[DFT-r2SCAN] monoclinic intermetallic FeCo4Ni8 [C2/m], (3 1 1) surface plane: adsorption energy E_ads of H at the r2SCAN level = -0.585 eV, r²SCAN adsorption energy of CO = -1.84 eV, r2SCAN adsorption energy of H relative to that of CO = 1.26 eV
[DFT-r2SCAN] trigonal intermetallic Fe2Al [P-3m1], (01-11) surface plane: adsorption energy E_ads of H at the r2SCAN level = -0.54 eV, r²SCAN adsorption energy of CH3 = 0.58 eV, r2SCAN adsorption energy of H relative to that of CH3 = -1.12 eV
[DFT-r2SCAN] hexagonal intermetallic Zr6NiAl2 [P-62m], (11-20) surface plane: adsorption energy E_ads of H at the r2SCAN level = -1.36 eV